Simulation summary

formula  symmetry  theory  result
stishovite (SiO2)  -  r2SCAN  n-type DOS effective mass 0.45 m_0; effective conduction band density of states (300 K) 7.6e+18 per cm³; energy separation to the next conduction band 1.11 eV; hole effective mass m_p* 1.3 m_0; effective hole mass for density of states calculations 1.3 m_0; effective density of states for holes at T = 300 K 3.7e+19 per cm³
Sr2SiS4  Pnma, orthorhombic  r2SCAN  n-type DOS effective mass 1.6 m_0; effective conduction band density of states (300 K) 5.2e+19 per cm³; energy separation to the next conduction band 0.00 eV; hole effective mass m_p* 1.3 m_0; effective hole mass for density of states calculations 2.4 m_0; effective density of states for holes at T = 300 K 9.6e+19 per cm³
KHf2N3  Cmcm  r2SCAN  n-type DOS effective mass 0.78 m_0; effective conduction band density of states (300 K) 1.7e+19 per cm³; energy separation to the next conduction band 1.98 eV; hole effective mass m_p* 1.2 m_0; effective hole mass for density of states calculations 4.3 m_0; effective density of states for holes at T = 300 K 2.3e+20 per cm³
Rb4CeO4  P-1, triclinic  r2SCAN  n-type DOS effective mass 2.4 m_0; effective conduction band density of states (300 K) 9.3e+19 per cm³; energy separation to the next conduction band 0.05 eV; hole effective mass m_p* 7.7 m_0; effective hole mass for density of states calculations 7.8 m_0; effective density of states for holes at T = 300 K 5.4e+20 per cm³
AuV2O6  C2/c, monoclinic  r2SCAN+U  n-type DOS effective mass 4.4 m_0; effective conduction band density of states (300 K) 2.3e+20 per cm³; energy difference from the first conduction band to the next with the same spin 0.00 eV; hole effective mass m_p* 1.3 m_0; effective hole mass for density of states calculations 2.1 m_0; effective density of states for holes at T = 300 K 7.5e+19 per cm³
cubic KTaO3  -  r2SCAN  n-type DOS effective mass 1.5 m_0; effective conduction band density of states (300 K) 4.6e+19 per cm³; energy separation to the next conduction band 0.00 eV; hole effective mass m_p* 2.0 m_0; effective hole mass for density of states calculations 7.2 m_0; effective density of states for holes at T = 300 K 4.9e+20 per cm³
CsUBr6  R-3m, rhombohedral  r2SCAN+U  n-type DOS effective mass 9.4 m_0; effective conduction band density of states (300 K) 7.2e+20 per cm³; energy difference from the first conduction band to the next with the same spin 0.00 eV; hole effective mass m_p* 1.5 m_0; effective hole mass for density of states calculations 1.6 m_0; effective density of states for holes at T = 300 K 5e+19 per cm³
Rb3Dy3TeS8  R-3m, rhombohedral  r2SCAN+rVV10  n-type DOS effective mass 1.2 m_0; effective conduction band density of states (300 K) 3.4e+19 per cm³; energy separation to the next conduction band 0.62 eV; hole effective mass m_p* 1.2 m_0; effective hole mass for density of states calculations 5.2 m_0; effective density of states for holes at T = 300 K 3e+20 per cm³